- Cd1 Ga1 N1 O1 (#29): r2SCAN meta-GGA mean Bader basin volume (Cd) 16.6 Å³, mean Bader basin volume (Ga) 9.3 Å³, mean Bader basin volume (O) 13.7 Å³, mean Bader basin volume (N) 14.1 Å³
- LaYIn (P63/mmc): r2SCAN meta-GGA states at the Fermi level per eV per atom of its element (La 5d) 1.13, states at the Fermi level per eV per atom of its element (La 4f) 0.14, states at the Fermi level per eV per atom of its element (Y 4d) 0.98, states at the Fermi level per eV per atom of its element (In 5s) 0.020, states at the Fermi level per eV per atom of its element (In 5p) 0.42
- C1 Hf1 N1 Zr1 (#160): r2SCAN meta-GGA plasma frequency 6.54 eV, rms Fermi velocity 9.16 ×10⁵ m/s, resistivity times mean free path 10.9 ×10⁻¹⁶ Ω m², lowest plasma frequency 6.41 eV, highest plasma frequency 6.61 eV, resistivity times mean free path along best axis 10.8 ×10⁻¹⁶ Ω m²
- Ca1 Mg6 Mn1 O8 (#123): r²SCAN+U electron density of states mass 0.35 m_e, effective density of conduction states at 300 K 5.3e+18 per cm³, distance to the next conduction band of its spin 1.79 eV, hole mass 2.1 m_e, hole density of states mass 4.6 m_e, effective density of valence states at 300 K 2.5e+20 per cm³